Simulation summary

[r²SCAN+rVV10] Na₂CdSnSe₄ (space group I-4, no. 82): hole mass (in the ab plane) = 1.2 m_e, hole mass (along c) = 0.44 m_e
[r²SCAN+U] LiCdCoF₆ (space group C2/c, no. 15): hole mass (at 21° from [10−1]) = 2.2 m_e, hole mass (at 13° from [101]) = 6.4 m_e, hole mass (along b) = 14 m_e
[r²SCAN] Ruddlesden–Popper K₂La₂Ti₃O₁₀: hole mass (in the ab plane) = 2.2 m_e
[r²SCAN] rutile MgF₂: hole mass (in the ab plane) = 3.1 m_e, hole mass (along c) = 3.7 m_e